Ba1 Ge2 Pt2 (#129)
functional: r2SCAN+rVV10
unit-cell volume: 206.1 Å³
number of atoms in the cell: 10

Al3 Pt4 Zn1 (#139)
functional: r2SCAN meta-GGA
unit cell volume: 228.7 Å³
number of formula units Z: 2

rhombohedral bismuth(III) selenide (#166)
functional: rev-vdW-DF2
cell volume (hexagonal axes, 15 atoms): 445.8 Å³
volume per atom: 29.72 Å³

Cu1 H6 Sr2 (#139)
functional: r2SCAN meta-GGA
unit cell volume: 201.1 Å³
number of atoms in the cell: 18

manganese (Mn) (#229)
functional: GGA-PBE
remark: not the ground state
conventional cell volume: 22.04 Å³
number of atoms in the cell: 2

SiO2 (Ama2)
functional: HSE06 hybrid DFT
unit cell volume (Z = 8): 372.5 Å³

vanadium pentasulfide (V₂S₅) (#59)
functional: rev-vdW-DF2
conventional cell volume: 343.0 Å³
number of formula units Z: 2
volume per atom: 24.50 Å³

Al1 Mo1 Ti2 (#123)
functional: r2SCAN+SOC
cell volume (4 atoms): 64.18 Å³

Ge3 Si1 (#187)
functional: GFN1-xTB (tight binding)
unit cell volume (8 atoms): 189.8 Å³

Hf1 Pd2 Zr3 (#99)
functional: PET-OMat-S (machine-learned potential)
volume of the conventional unit cell: 120.0 Å³
number of formula units Z: 1

Cs4 Np3 O17 Si4 (#12)
functional: r2SCAN meta-GGA
unit cell volume: 990.6 Å³
number of atoms in the cell: 56
volume per atom: 17.69 Å³

O6 Pa2 Pb1 (#162)
functional: r2SCAN meta-GGA
unit cell volume: 154.4 Å³
number of formula units Z: 1

Ba2La2V4O11 (Cmmm)
functional: PBE+U
unit cell volume (38 atoms): 516.0 Å³

wurtzite magnesium selenide
functional: r2SCAN meta-GGA
cell volume V (Z = 2): 104.8 Å³

Au1 Ca1 Sb1 Sr1 (#216)
functional: MACE-MPA-0 (machine-learned potential)
unit cell volume (Z = 4): 464.0 Å³
volume per atom: 29.00 Å³

Co3 Pd2 (#164)
functional: GGA-PBEsol
cell volume V (10 atoms): 122.2 Å³

Ca4 Mg1 N1 (#63)
functional: r2SCAN+rVV10
unit cell volume: 675.6 Å³
number of formula units Z: 4
volume per atom: 28.15 Å³

Li2 Mg1 O2 (#164)
functional: r2SCAN meta-GGA
unit cell volume (5 atoms): 42.05 Å³

rhodium metal (Rh) (#63)
functional: GGA-PBE
unit-cell volume (4 atoms): 56.36 Å³

Al1 Cu3 In1 O6 (#160)
functional: GGA-PBEsol
unit-cell volume (hexagonal axes, 33 atoms): 370.1 Å³

Cd1 S3 Te1 Zn3 (#156)
functional: r2SCAN-L
volume of the conventional unit cell: 184.5 Å³
number of atoms in the cell: 8

Cl1 I3 Tl2 Zn1 (#4)
functional: AM05
unit cell volume: 499.4 Å³
number of formula units Z: 2

Mo3 Nb4 Rh1 (#47)
functional: r2SCAN meta-GGA
unit cell volume (8 atoms): 132.0 Å³

YbBeO2 (I-42d)
functional: r2SCAN meta-GGA
unit-cell volume: 166.1 Å³
number of formula units Z: 4